Computed values

DD-r2SCANH with spin-orbit coupling predicts that potassium tribromide in Pbca, no. 61 has an excess of the least direct gap over the band gap by DD-r2SCANH of 0.07 eV.
r2SCAN gives GaP-based alloy (GaAs fraction: 35%, dopant: Zn, doping level: 10^16/cm³, growth temp.: 850 °C, anion share: 0.45) (remark: in holes, at the solubility limit) a log10 of the doping limit per cm³ of 20.29.
r2SCAN+D4 predicts that lithium dihydrogen phosphate in P2/c, no. 13 has a density of 2.29 g/cm³. In experiments on LiH2PO4 (Pna21), the density is 2.03 g/cm³.
r2SCAN predicts that Al7MoPt2 in P4mm, no. 99 has a net magnetic moment of 0.00 μB/atom.
HSE06 gives O6ReV in R3, no. 146 a calculated band gap of 3.38 eV.
PBE predicts that AgCu2Sn in P-6m2, no. 187 has a volume of 18.3 Å³/atom.
r2SCAN+U gives Cl6MnNa3 in P2_1/c, no. 14 a density of 2.45 g/cm³ and an energy above competing phases of 17 meV/atom.
PBE gives La2RhN3 in Immm a volume of 15.6 Å³/atom.
r2SCAN predicts that HfCoSn in P-62m has a volume of 17.2 Å³/atom.
PBE gives palladium phosphide sulfide in C2/c, no. 15 a formation energy of -0.46 eV/atom.
PBEsol+DMFT at 600 K with a fixed double counting gives AsCo4GaMn2 in P4/mmm, no. 123 (double counting: fixed, kelvin: 600) a magnetic ions' share of the states at the poorer edge of the gap by DMFT, taken as 0 if there is no gap or a wide band sets it of 0.0 %.
r2SCAN gives HgPZn in F-43m, no. 216 a density of states within about 0.2 eV of the Fermi level of 0.538 states/eV per atom and a mean Fermi velocity of 7.125 10⁵ m/s.
PBEsol gives CHfN3Ti3 in P4mm, no. 99 a volume of 10.1 Å³/atom.
r2SCAN predicts that ordered CsAuI0.5Cl2.5 in Pmm2, no. 25 has a net magnetic moment of 0.00 μB/atom.
r2SCAN predicts that Al4GaLiZr2 in P4/mmm, no. 123 has a formation energy of -0.48 eV/atom.
r2SCAN predicts that In2LiTi in Cmmm, no. 65 has a density of 6.15 g/cm³, a cohesive energy of 3.08 eV/atom and a states at Fermi level of 0.248 per eV per atom.